Crystal  Symmetry  Functional  Result
Ti2Co3Ni  R-3m  r²SCAN  formation energy relative to the convex hull 72 meV per atom; cohesive energy 4.96 eV atom⁻¹; DOS(EF) 0.85 per eV per atom; unrenormalized Sommerfeld coefficient γ0 12.00 mJ/(mol K²); crystallographic density Dx 7.35 g/cm^3
Ir-Sn compound Ir3Sn7  Im-3m  r²SCAN  formation energy relative to the convex hull 23 meV per atom; cohesive energy 4.67 eV atom⁻¹; DOS(EF) 0.09 per eV per atom; unrenormalized Sommerfeld coefficient γ0 2.1 mJ/(mol K²); crystallographic density Dx 11.15 g/cm^3; heat of formation with spin-orbit effects included -0.227 eV atom⁻¹
La3HfN4 (lanthanum hafnium nitride)  Pmn21  r²SCAN  formation energy relative to the convex hull 77 meV per atom; cohesive energy 6.24 eV atom⁻¹; DOS(EF) 0.20 per eV per atom; unrenormalized Sommerfeld coefficient γ0 3.84 mJ/(mol K²); crystallographic density Dx 6.83 g/cm^3; heat of formation with spin-orbit effects included -1.578 eV atom⁻¹
Sr-Rh-Bi compound SrRh2Bi2  P21/m  r²SCAN  formation energy relative to the convex hull 11 meV per atom; cohesive energy 3.92 eV atom⁻¹; DOS(EF) 0.58 per eV per atom; unrenormalized Sommerfeld coefficient γ0 6.85 mJ/(mol K²); crystallographic density Dx 9.77 g/cm^3; heat of formation with spin-orbit effects included -0.423 eV atom⁻¹
Ag-Zn-Ga compound Ag6ZnGa2  C2/m  r²SCAN  formation energy relative to the convex hull 48 meV per atom; cohesive energy 2.69 eV atom⁻¹; DOS(EF) 0.24 per eV per atom; unrenormalized Sommerfeld coefficient γ0 5.13 mJ/(mol K²); crystallographic density Dx 9.45 g/cm^3
Sc2Fe3Si (scandium iron silicide)  R-3m  r²SCAN  formation energy relative to the convex hull 21 meV per atom; cohesive energy 4.87 eV atom⁻¹; DOS(EF) 0.55 per eV per atom; unrenormalized Sommerfeld coefficient γ0 7.80 mJ/(mol K²); crystallographic density Dx 5.45 g/cm^3
Ba4InIr3O12 (barium indium iridium oxide)  C2/m  r²SCAN  formation energy relative to the convex hull 0.0 meV per atom; cohesive energy 5.25 eV atom⁻¹; DOS(EF) 0.29 per eV per atom; unrenormalized Sommerfeld coefficient γ0 13.4 mJ/(mol K²); crystallographic density Dx 8.34 g/cm^3; heat of formation with spin-orbit effects included -1.972 eV atom⁻¹
USeS  Pnma  r²SCAN  formation energy relative to the convex hull 0.0 meV per atom; cohesive energy 5.38 eV atom⁻¹; DOS(EF) 0.016 per eV per atom; unrenormalized Sommerfeld coefficient γ0 0.12 mJ/(mol K²); crystallographic density Dx 8.66 g/cm^3; heat of formation with spin-orbit effects included -1.726 eV atom⁻¹
La2YMgC (lanthanum yttrium magnesium carbide)  P4/mmm  r²SCAN  formation energy relative to the convex hull 70 meV per atom; cohesive energy 4.43 eV atom⁻¹; DOS(EF) 0.87 per eV per atom; unrenormalized Sommerfeld coefficient γ0 10.25 mJ/(mol K²); crystallographic density Dx 4.73 g/cm^3
La-Pd-Al compound La2PdAl2  C2/m  r²SCAN  formation energy relative to the convex hull 68 meV per atom; cohesive energy 4.45 eV atom⁻¹; DOS(EF) 0.73 per eV per atom; unrenormalized Sommerfeld coefficient γ0 8.65 mJ/(mol K²); crystallographic density Dx 6.01 g/cm^3
Ba-Pd-In-Sn compound Ba2Pd3In4Sn  P-4m2  r²SCAN  formation energy relative to the convex hull 61 meV per atom; cohesive energy 3.55 eV atom⁻¹; DOS(EF) 0.59 per eV per atom; unrenormalized Sommerfeld coefficient γ0 13.9 mJ/(mol K²); crystallographic density Dx 7.54 g/cm^3; heat of formation with spin-orbit effects included -0.624 eV atom⁻¹
ZrTiSi2 (zirconium titanium silicide)  Pmc21  r²SCAN  formation energy relative to the convex hull 43 meV per atom; cohesive energy 5.77 eV atom⁻¹; DOS(EF) 0.25 per eV per atom; unrenormalized Sommerfeld coefficient γ0 2.32 mJ/(mol K²); crystallographic density Dx 4.97 g/cm^3
Fe-Pt-Ga compound FePt9Ga2  P4/mmm  r²SCAN  formation energy relative to the convex hull 12 meV per atom; cohesive energy 5.53 eV atom⁻¹; DOS(EF) 0.64 per eV per atom; unrenormalized Sommerfeld coefficient γ0 18.1 mJ/(mol K²); crystallographic density Dx 18.19 g/cm^3; heat of formation with spin-orbit effects included -0.380 eV atom⁻¹
LuCoC  P42/mmc  r²SCAN  formation energy relative to the convex hull 0.0 meV per atom; DOS(EF) 0.34 per eV per atom; unrenormalized Sommerfeld coefficient γ0 2.40 mJ/(mol K²); crystallographic density Dx 9.55 g/cm^3
Sc5Fe  C2/m  r²SCAN  formation energy relative to the convex hull 92 meV per atom; cohesive energy 4.08 eV atom⁻¹; DOS(EF) 0.60 per eV per atom; unrenormalized Sommerfeld coefficient γ0 8.52 mJ/(mol K²); crystallographic density Dx 3.56 g/cm^3
Mg5Ag2  C2/c  r²SCAN  formation energy relative to the convex hull 29 meV per atom; cohesive energy 2.16 eV atom⁻¹; DOS(EF) 0.30 per eV per atom; unrenormalized Sommerfeld coefficient γ0 5.04 mJ/(mol K²); crystallographic density Dx 4.02 g/cm^3
Ba6SbI5  C2/m  r²SCAN+rVV10  formation energy relative to the convex hull 0.0 meV per atom; cohesive energy 3.57 eV atom⁻¹; DOS(EF) 0.53 per eV per atom; unrenormalized Sommerfeld coefficient γ0 15.0 mJ/(mol K²); crystallographic density Dx 5.19 g/cm^3; heat of formation with spin-orbit effects included -1.609 eV atom⁻¹
La4SiSb2  I-42d  r²SCAN+rVV10  formation energy relative to the convex hull 7 meV per atom; cohesive energy 5.05 eV atom⁻¹; DOS(EF) 0.93 per eV per atom; unrenormalized Sommerfeld coefficient γ0 15.40 mJ/(mol K²); crystallographic density Dx 6.28 g/cm^3; heat of formation with spin-orbit effects included -1.152 eV atom⁻¹
LaPd4Si12 (lanthanum palladium silicide)  Im-3  r²SCAN  formation energy relative to the convex hull 166 meV per atom; cohesive energy 4.73 eV atom⁻¹; DOS(EF) 0.51 per eV per atom; unrenormalized Sommerfeld coefficient γ0 20.4 mJ/(mol K²); crystallographic density Dx 5.10 g/cm^3
Ba4TbPd3O12 (barium terbium palladium oxide)  C2/m  r²SCAN  formation energy relative to the convex hull 3 meV per atom; DOS(EF) 0.40 per eV per atom; unrenormalized Sommerfeld coefficient γ0 18.8 mJ/(mol K²); crystallographic density Dx 6.82 g/cm^3; non-4f contribution to the total magnetic moment 0.99 μB per formula unit
Ba3PaTi2O9 (barium protactinium titanium oxide)  P-3m1  r²SCAN  formation energy relative to the convex hull 0.0 meV per atom; cohesive energy 6.62 eV atom⁻¹; DOS(EF) 0.24 per eV per atom; unrenormalized Sommerfeld coefficient γ0 8.2 mJ/(mol K²); crystallographic density Dx 6.88 g/cm^3; heat of formation with spin-orbit effects included -3.466 eV atom⁻¹
Nb-Pt compound NbPt2  Immm  r²SCAN  formation energy relative to the convex hull 0.0 meV per atom; cohesive energy 6.70 eV atom⁻¹; DOS(EF) 0.53 per eV per atom; unrenormalized Sommerfeld coefficient γ0 3.78 mJ/(mol K²); crystallographic density Dx 16.9 g/cm^3; heat of formation with spin-orbit effects included -0.749 eV atom⁻¹
Tl3RhCl7 (thallium rhodium chloride)  Cm  r²SCAN+rVV10  formation energy relative to the convex hull 100 meV per atom; cohesive energy 3.01 eV atom⁻¹; DOS(EF) 0.65 per eV per atom; unrenormalized Sommerfeld coefficient γ0 16.7 mJ/(mol K²); crystallographic density Dx 5.45 g/cm^3; heat of formation with spin-orbit effects included -0.956 eV atom⁻¹
Pd-Pt compound PdPt3  I4/mmm  r²SCAN  formation energy relative to the convex hull 0.0 meV per atom; cohesive energy 5.31 eV atom⁻¹; DOS(EF) 1.41 per eV per atom; unrenormalized Sommerfeld coefficient γ0 13.32 mJ/(mol K²); crystallographic density Dx 18.9 g/cm^3; heat of formation with spin-orbit effects included -0.030 eV atom⁻¹